Calculated properties

InBr (space group Cmcm)
functional: r2SCAN
unit cell volume (8 atoms): 260.3 Å³

B2 WMo (space group Pm3̄m)
functional: PBE
volume of the unit cell: 31.75 Å³
number of formula units Z: 1